Calculated properties

| formula | symmetry | system | functional | remark | result |
|---|---|---|---|---|---|
| CaNd5P2S4 | C2/m, #12 | - | r2SCAN | 4f moments left out | magnetic moment 0.00 μB per atom |
| Pd14PtBi | Amm2, #38 | - | r2SCAN | - | magnetic moment 0.22 μB per atom |
| WGeSi2O8 | P3, #143 | - | LDA | - | density of states within about 0.4 eV of the Fermi level 0.459 states/eV per atom |
| Tl2PbCuF6 | P-1 | - | r2SCAN | - | nearest neighbours (Cu–F) 1.91 Å; nearest neighbours (Pb–F) 2.43 Å; nearest neighbours (Tl–F) 2.66 Å |
| pyrochlore cadmium pyroantimonate | - | - | HSE06 | - | calculated band gap 2.25 eV |
| CuAuTe4 | P2/c, #13 | - | r2SCAN+rVV10 | - | nearest neighbours (Cu–Te) 2.57 Å; nearest neighbours (Au–Te) 2.68 Å |
| Zr4C2BiSb | P-6m2, #187 | - | r2SCAN | - | mean Bader basin volume (Zr) 14.1 Å³; mean Bader basin volume (C) 15.6 Å³; mean Bader basin volume (Bi) 30.8 Å³; mean Bader basin volume (Sb) 28.9 Å³ |
| ZrCuGaAl | Pmmm, #47 | - | r2SCAN | - | permittivity at 633 nm (ε1) 5.6; permittivity at 633 nm (ε2) 15 |
| Cu10Te4S13 | Cm | Cl on S's site, site 4b at 0.37 0.37 0.52 | r2SCAN with HSE06 band edges | further charges may be stable | zero phonon line (hole capture at charge -1) 0.98 eV; relaxation energy (hole capture at charge -1) 0.10 eV; mean phonon energy (hole capture at charge -1) 22 meV; lower bound on the Huang Rhys factor (hole capture at charge -1) 4.3; classical barrier to nonradiative capture (hole capture at charge -1) 2.05 eV; emission peak if radiative (hole capture at charge -1) 0.88 eV |
| Hf4ON | I41md | - | r2SCAN | - | volume 15.4 Å³ per atom |
| Hf2FePdSb2 | I-42d, #122 | - | r2SCAN | signs depend on the cell's orientation | piezoelectric strain coefficient (d14) 4.5 pC/N; piezoelectric strain coefficient (d36) 8.3 pC/N |
| CdZn3Se4 | Amm2, #38 | - | r2SCAN+rVV10 | - | formation energy -0.78 eV per atom |